DFT (r2SCAN) predicts that Al<sub>2</sub>GaCa<sub>2</sub> [C2/m, no. 12] has a unscreened plasma energy of free electrons of 3.06 eV, a least unscreened plasma energy over polarisations of 2.01 eV, a lowest plasmon of 12.40 eV, a sunlight absorbed by an opaque piece of 43 %, a daylight through a 10 nm film of 19 % and a width of hyperbolic range of 0.00 eV. DFT (r2SCAN) gives NiPt<sub>2</sub>Ge [Fmmm, no. 69] a mean interband ε2 from 800 to 2500 nm of 43. DFT (r2SCAN) gives Ca2CoAl4Ge2 [I4/mmm] a resistivity times mean free path along worst axis of 80.0 ×10⁻¹⁶ Ω m². DFT (r2SCAN) gives Zr4BiSbP2 [P-6m2] an elastic constant (C11) of 180 GPa, an elastic constant (C12) of 72.5 GPa, an elastic constant (C13) of 87.6 GPa, an elastic constant (C33) of 198 GPa and an elastic constant (C44) of 106 GPa. hybrid DFT (HSE06) predicts that TlU<sub>2</sub>Se<sub>6</sub> [Immm, no. 71] (+2.4% biaxial strain in the (001) plane) has a calculated band gap of 0.00 eV. HSE06 + spin-orbit coupling predicts that electrons in dolomite-type BaTi(BO3)2 [R-3] has a Seebeck coefficient at 900 K (doping 1e+18 per cm³) of -777 μV/K, a Seebeck coefficient at 900 K (doping 1e+19 per cm³) of -579 μV/K, a Seebeck coefficient at 900 K (doping 1e+20 per cm³) of -381 μV/K and a Seebeck coefficient at 900 K (doping 1e+21 per cm³) of -193 μV/K. r²SCAN+rVV10 predicts that TiSnS4 [C2/m] has a calculated band gap of 0.00 eV. r²SCAN+rVV10 gives ZrBa<sub>2</sub>Se<sub>2</sub>S<sub>2</sub> [I4/mmm, no. 139] a percent change of axes for 1 percent of volume (a) of 0.30 and a percent change of axes for 1 percent of volume (c) of 0.39. DFT (r2SCAN) gives MnIrPtGa [I-4m2] a permittivity at 633 nm (ε1) of 12 and a permittivity at 633 nm (ε2) of 29. hybrid DFT (HSE06) gives AuRbSeSO<sub>8</sub> [P1, no. 1] a hole mass (harmonic mean over directions) of 3.025 m_e and an energy of mixing from RbAuS2O8 and RbAuSe2O8 in the P-1 structure of 2.396 meV/atom. hybrid DFT (HSE06) predicts that CrMgYS<sub>4</sub> [Imma, no. 74] has a calculated band gap of 2.37 eV. r²SCAN+rVV10 predicts that SnLa<sub>5</sub>Sb<sub>4</sub> [I4/m, no. 87] has a shear modulus of 26.3 GPa, a Young's modulus of 68.2 GPa, a Poisson ratio of 0.29, a density of 6.20 g/cm³, a hydrostatic bulk modulus of 55.3 GPa and a universal anisotropy index of 2.5. DFT (r2SCAN) predicts that Ca2Ga2O5 [Ima2] has a highest mode slope of 6.9 cm-1/GPa, a highest mode Gruneisen parameter of 1.33, a least Gruneisen parameter of modes from 50 cm-1 of 0.79 and a bulk modulus of 145 GPa. DFT (r2SCAN) predicts that Al<sub>4</sub>InSb<sub>2</sub>P<sub>3</sub> [Cm, no. 8] has a static dielectric constant of 11.3. DFT (PBEsol) predicts that Nb<sub>5</sub>Ta<sub>2</sub> [R-3m, no. 166] has an elastic constant C33 of 237.0 GPa, an elastic constant C44 of 53.89 GPa, a Poisson's ratio (Hill average) of 0.394, a longitudinal speed of sound in a polycrystal of 4.697 km/s, a transverse speed of sound in a polycrystal of 1.966 km/s and an elastic Debye temperature of 254.7 K. DFT (r2SCAN) predicts that PdBaSi<sub>2</sub> [Cmcm, no. 63] has a field gradient Vzz (Ba) of 3.12 ×10²¹ V/m², a field gradient's asymmetry (Ba) of 0.04, a quadrupole coupling size (Ba) of 17.8 MHz, a highest NQR line (Ba) of 8.90 MHz, a field gradient Vzz (Pd) of -3.88 ×10²¹ V/m² and a field gradient's asymmetry (Pd) of 0.75. DFT (r2SCAN) predicts that InZn<sub>2</sub>Pd<sub>5</sub> [I4/mmm, no. 139] has a reflectance (450 nm) of 55 %, a reflectance (550 nm) of 63 %, a reflectance (633 nm) of 64 % and a reflectance (650 nm) of 64 %. hybrid DFT (HSE06) predicts that TiCd<sub>30</sub>Se<sub>32</sub> [P-43m, no. 215] has a calculated band gap of 1.63 eV. DFT (r2SCAN) gives Rh<sub>3</sub>Ni<sub>3</sub>MgP<sub>4</sub> [P-6m2, no. 187] an elastic constant (C11) of 310 GPa, an elastic constant (C12) of 159 GPa, an elastic constant (C13) of 157 GPa, an elastic constant (C33) of 266 GPa and an elastic constant (C44) of 55.0 GPa. DFT (r2SCAN) gives ReNa<sub>5</sub>N<sub>4</sub> [Pmmn, no. 59] a mean electron effective mass of 1.30 m_e. r²SCAN+U gives SrNpTiO6 [P-31c] a site moments (Np) of 1.05 μB and a site moments (O) of -0.05 μB. DFT (r2SCAN) predicts that Ca<sub>4</sub>BaSi<sub>3</sub> [P4/mmm, no. 123] (remark: metallic, and in good metals electrons carry most of the heat) has a bulk over shear modulus of 1.47, a longitudinal sound speed of 5.34 km/s, a transverse sound speed of 3.19 km/s, a mean sound speed of 3.53 km/s, a Debye temperature of 338 K and a minimum lattice thermal conductivity of 0.67 W/(m K). DFT (r2SCAN) predicts that Be<sub>2</sub>CsPH<sub>2</sub> [Cmcm, no. 63] has a mean Bader charge (Cs) of 0.80 e, a mean Bader charge (Be) of 1.63 e, a mean Bader charge (P) of -2.31 e and a mean Bader charge (H) of -0.87 e. DFT (r2SCAN) gives GaIrBa<sub>4</sub> [C2/c, no. 15] a states at the Fermi level of 0.38 per eV per atom. optB88-vdW gives WAg<sub>2</sub>S<sub>4</sub> [I-42m, no. 121] a volume of 24.5 Å³/atom. r²SCAN+rVV10 gives tetragonal InTlTe<sub>2</sub> a density of 7.27 g/cm³, an energy above competing phases of -78 meV/atom and a cohesive energy of 2.98 eV/atom. DFT (r2SCAN) gives Mn3Pt [P63/mmc] a mean spins with what they induce (Mn) of 3.95 μB. DFT (r2SCAN) predicts that ZnPd<sub>5</sub>P [P4/mmm, no. 123] has a shear modulus of 60.6 GPa, a Young's modulus of 163 GPa, a Poisson ratio of 0.34, a density of 10.1 g/cm³, a hydrostatic bulk modulus of 175 GPa and a universal anisotropy index of 0.54. DFT (r2SCAN) predicts that ReRaN<sub>3</sub> [C2/c, no. 15] has a volume of 19.8 Å³/atom. DFT-LDA predicts that PbGa<sub>2</sub>Ni<sub>2</sub> [P-3m1, no. 164] has a lowest optical phonon at the zone centre (negative if imaginary) of 76.42 cm⁻¹. DFT (r2SCAN) gives Mg<sub>14</sub>SiBi [P-6m2, no. 187] a field gradient Vzz (Si) of 0.59 ×10²¹ V/m², a field gradient's asymmetry (Si) of 0.00, a field gradient Vzz (Bi) of 20.6 ×10²¹ V/m², a field gradient's asymmetry (Bi) of 0.00, a quadrupole coupling size (Bi) of 210 MHz and a highest NQR line (Bi) of 35.0 MHz. DFT (r2SCAN) gives V<sub>3</sub>Cd<sub>4</sub>KO<sub>12</sub> [Cc, no. 9] a r2SCAN gap without the coupling of 2.89 eV.